With r²SCAN+U, we obtain for MnGa2AsO8 (space group Cmmm) a resistivity times mean free path along worst axis of 51.1 ×10⁻¹⁶ Ω m² and a spin polarisation of current of 34 %.
Calculations on Cu4Zn8In (space group I4/mmm) with r2SCAN meta-GGA yield a resistivity times mean free path along worst axis of 13.2 ×10⁻¹⁶ Ω m².
With r2SCAN meta-GGA, we obtain for Sr2Pd3Ga4Ge (space group P-4m2) a resistivity times mean free path along worst axis of 55.5 ×10⁻¹⁶ Ω m².
Calculations on ScZr2Ru5B2 (space group P4/mbm) with r2SCAN meta-GGA yield a resistivity times mean free path along worst axis of 21.9 ×10⁻¹⁶ Ω m².
Calculations on Co3Zn22 (space group C2/m) with r2SCAN meta-GGA yield a resistivity times mean free path along worst axis of 18.3 ×10⁻¹⁶ Ω m².
Calculations on ScMgZn2 (space group P63/mmc) with r2SCAN meta-GGA yield a resistivity times mean free path along worst axis of 28.1 ×10⁻¹⁶ Ω m².
Calculations on Mg15In4Ga (space group P4/mmm) with r2SCAN meta-GGA yield a resistivity times mean free path along worst axis of 11.8 ×10⁻¹⁶ Ω m².
With r2SCAN meta-GGA, we obtain for Rh2PtInB (space group P4/mmm) a resistivity times mean free path along worst axis of 98.0 ×10⁻¹⁶ Ω m².
With r2SCAN meta-GGA, we obtain for Y5Ni2Au2 (space group Cmce) a resistivity times mean free path along worst axis of 43.6 ×10⁻¹⁶ Ω m².
With r2SCAN meta-GGA, we obtain for SmNiGe (space group Pnma) a resistivity times mean free path along worst axis of 21.6 ×10⁻¹⁶ Ω m².
Calculations on TaCuAu4 (space group P4/mmm) with r2SCAN meta-GGA yield a resistivity times mean free path along worst axis of 17.2 ×10⁻¹⁶ Ω m².
Calculations on Sr2Rh2CuGe3 (space group Amm2) with r2SCAN meta-GGA yield a resistivity times mean free path along worst axis of 23.8 ×10⁻¹⁶ Ω m².
Calculations on LaPtSiN (space group P4/nmm) with r2SCAN meta-GGA yield a resistivity times mean free path along worst axis of 21.2 ×10⁻¹⁶ Ω m².
Calculations on Sc4Mn2Cu3C3 (space group C2/c) with r2SCAN meta-GGA yield a resistivity times mean free path along worst axis of 39.8 ×10⁻¹⁶ Ω m².
Calculations on V3Rh2Ir (space group Ima2) with r2SCAN meta-GGA yield a resistivity times mean free path along worst axis of 30.4 ×10⁻¹⁶ Ω m² and a spin polarisation of current of -3 %.
With r2SCAN meta-GGA, we obtain for Ti3Pt5 (space group Ibam) a resistivity times mean free path along worst axis of 27.8 ×10⁻¹⁶ Ω m².
With r2SCAN meta-GGA, we obtain for LaMg2Sn2 (space group I4/mmm) a resistivity times mean free path along worst axis of 25.8 ×10⁻¹⁶ Ω m².
Calculations on Y2Zn12Ga5 (space group R-3m) with r2SCAN meta-GGA yield a resistivity times mean free path along worst axis of 28.5 ×10⁻¹⁶ Ω m².
With r2SCAN meta-GGA, we obtain for TaV2Ge6 (space group C222) a resistivity times mean free path along worst axis of 26.2 ×10⁻¹⁶ Ω m² and a spin polarisation of current of -46 %.
With r2SCAN meta-GGA, we obtain for Ti2GeSi3 (space group Pmmn) a resistivity times mean free path along worst axis of 53.1 ×10⁻¹⁶ Ω m².
Calculations on Ca4CuAl3 (space group Pmm2) with r2SCAN meta-GGA yield a resistivity times mean free path along worst axis of 120 ×10⁻¹⁶ Ω m².
With r2SCAN meta-GGA, we obtain for Sc3Ru4Al (space group Pmmm) a resistivity times mean free path along worst axis of 11.4 ×10⁻¹⁶ Ω m².
With r2SCAN meta-GGA, we obtain for Sr3Au3Al2 (space group Cmcm) a resistivity times mean free path along worst axis of 56.8 ×10⁻¹⁶ Ω m².
With r2SCAN meta-GGA, we obtain for Nb3P2 (space group Pnma) a resistivity times mean free path along worst axis of 20.5 ×10⁻¹⁶ Ω m².